{"formula": "C12H30N2O7", "sg": "R3", "xc": "r2SCAN+rVV10", "calculated E_gap [eV]": 5.5}